Simulation summary

| crystal | symmetry | theory | result |
|---|---|---|---|
| C14H10O2 | P-1 | r2SCAN+rVV10 | nearest-neighbour C–H distance 1.08 Å; nearest-neighbour C–O distance 1.21 Å; closest C–C contact distance 1.38 Å |
| La2HTe2F | P-6m2 | DFT-r2SCAN | nearest-neighbour La–F distance 2.47 Å; nearest-neighbour La–H distance 2.47 Å; nearest-neighbour La–Te distance 3.31 Å |
| NaTiGe(PO4)3 | R-3 | DFT-r2SCAN | nearest-neighbour P–O distance 1.52 Å; nearest-neighbour Ge–O distance 1.86 Å; nearest-neighbour Ti–O distance 1.90 Å; nearest-neighbour Na–O distance 2.42 Å |
| BaSrV4N8 | P-31m | DFT-r2SCAN | nearest-neighbour V–N distance 1.78 Å; nearest-neighbour Sr–N distance 2.65 Å; nearest-neighbour Ba–N distance 3.03 Å |
| LiNpICl4 | C2/m | r2SCAN+U | nearest-neighbour Li–Cl distance 2.38 Å; nearest-neighbour Np–Cl distance 2.57 Å; nearest-neighbour Np–I distance 3.09 Å |
| MoRh6Sn | P4/mmm | DFT-r2SCAN | nearest-neighbour Mo–Rh distance 2.67 Å; closest Rh–Rh contact distance 2.67 Å; nearest-neighbour Rh–Sn distance 2.74 Å |
| CuRhAsO6 | P-31c | DFT-r2SCAN | nearest-neighbour As–O distance 1.84 Å; nearest-neighbour Rh–O distance 1.95 Å; nearest-neighbour Cu–O distance 2.06 Å |
| Gd2CoPo2O6(SO4)2 | P-1 | r2SCAN+U | nearest-neighbour S–O distance 1.48 Å; nearest-neighbour Po–O distance 2.00 Å; nearest-neighbour Co–O distance 2.03 Å; nearest-neighbour Gd–O distance 2.25 Å |
| SrNi3Si2 | P6_3/mmc | DFT-r2SCAN | nearest-neighbour Ni–Si distance 2.27 Å; closest Ni–Ni contact distance 2.52 Å; nearest-neighbour Sr–Si distance 3.25 Å |
| Mn3CoAs4 | P2/m | DFT-r2SCAN | nearest-neighbour Co–As distance 2.47 Å; nearest-neighbour Mn–As distance 2.53 Å |
| YFeCuSi2 | I-4m2 | DFT-r2SCAN | nearest-neighbour Cu–Si distance 2.35 Å; nearest-neighbour Fe–Si distance 2.35 Å; nearest-neighbour Y–Si distance 3.07 Å |
| Ta4SiSb2 | I4/mcm | DFT-r2SCAN | closest Si–Si contact distance 2.44 Å; nearest-neighbour Ta–Si distance 2.61 Å; nearest-neighbour Ta–Sb distance 2.85 Å |
| ScZrFe2Ge2C | Cm | DFT-r2SCAN | nearest-neighbour Fe–C distance 1.85 Å; nearest-neighbour Fe–Ge distance 2.39 Å; nearest-neighbour Zr–C distance 2.39 Å; nearest-neighbour Sc–C distance 2.43 Å |
| Sr3Ni2Ge3 | Cmcm | DFT-r2SCAN | nearest-neighbour Ni–Ge distance 2.40 Å; nearest-neighbour Sr–Ge distance 3.09 Å; nearest-neighbour Sr–Ni distance 3.19 Å |
| ScCu4Ga | F-43m | DFT-r2SCAN | closest Cu–Cu contact distance 2.43 Å; nearest-neighbour Cu–Ga distance 2.85 Å; nearest-neighbour Sc–Cu distance 2.85 Å |
| Rb2Mg3GeAs4 | C222 | r2SCAN+rVV10 | nearest-neighbour Ge–As distance 2.51 Å; nearest-neighbour Mg–As distance 2.63 Å; nearest-neighbour Rb–As distance 3.61 Å |
| AgPd2Se3 | P-3m1 | DFT-r2SCAN | nearest-neighbour Pd–Se distance 2.45 Å; nearest-neighbour Ag–Pd distance 2.84 Å |
| Sc2MgPd4Al | R-3m | DFT-r2SCAN | nearest-neighbour Sc–Pd distance 2.70 Å; nearest-neighbour Pd–Al distance 2.71 Å; nearest-neighbour Mg–Pd distance 2.79 Å |
| Ru6CuP4 | P-6m2 | DFT-r2SCAN | nearest-neighbour Ru–P distance 2.28 Å; nearest-neighbour Cu–P distance 2.80 Å |
| Lu2PoO2 | I4/mmm | DFT-r2SCAN | nearest-neighbour Lu–O distance 2.20 Å; nearest-neighbour Lu–Po distance 3.44 Å |
| BaCaCdSb2 | Cmc21 | r2SCAN+rVV10 | nearest-neighbour Cd–Sb distance 2.86 Å; nearest-neighbour Ca–Sb distance 3.16 Å; nearest-neighbour Ba–Sb distance 3.48 Å |
| Ti4IrZn | P4/mmm | DFT-r2SCAN | nearest-neighbour Ti–Ir distance 2.68 Å; nearest-neighbour Ti–Zn distance 2.75 Å |
| KLaAu2Sb2 | P-3m1 | r2SCAN+rVV10 | nearest-neighbour Au–Sb distance 2.71 Å; nearest-neighbour La–Au distance 3.33 Å; nearest-neighbour K–Sb distance 3.64 Å |
| Ti2B3 | Cmcm | DFT-r2SCAN | closest B–B contact distance 1.75 Å; nearest-neighbour Ti–B distance 2.33 Å |
| Fr3BiF8 | P6_3mc | DFT-r2SCAN | nearest-neighbour Bi–F distance 2.06 Å; nearest-neighbour Fr–F distance 3.06 Å |
| C32H20Cl4F6N4NiS2 | P-1 | r2SCAN+rVV10 | nearest-neighbour H–C distance 1.08 Å; nearest-neighbour N–C distance 1.17 Å; nearest-neighbour C–F distance 1.32 Å; closest C–C contact distance 1.38 Å; nearest-neighbour C–Cl distance 1.77 Å; nearest-neighbour C–S distance 1.77 Å |
| KMn2Cl6 | C2/m | r2SCAN+U+rVV10 | nearest-neighbour Mn–Cl distance 2.38 Å; nearest-neighbour K–Cl distance 3.08 Å |
| Sc5Co2PtIn2 | P4/mbm | DFT-r2SCAN | nearest-neighbour Sc–Co distance 2.52 Å; nearest-neighbour Sc–Pt distance 2.82 Å; nearest-neighbour Co–In distance 2.98 Å |
| Al2TeO6 | P321 | DFT-r2SCAN | nearest-neighbour Al–O distance 1.88 Å; nearest-neighbour Te–O distance 1.91 Å |
| C14H20O2 | P2_1/c | r2SCAN+rVV10 | nearest-neighbour C–H distance 1.08 Å; nearest-neighbour C–O distance 1.23 Å; closest C–C contact distance 1.35 Å |
| AgUVO6 | P2_1/c | DFT-r2SCAN | nearest-neighbour V–O distance 1.61 Å; nearest-neighbour U–O distance 1.81 Å; nearest-neighbour Ag–O distance 2.25 Å |
| Cs2CaCu2Cl6 | C2/m | r2SCAN+rVV10 | nearest-neighbour Cu–Cl distance 2.22 Å; nearest-neighbour Ca–Cl distance 2.69 Å; nearest-neighbour Cs–Cl distance 3.54 Å |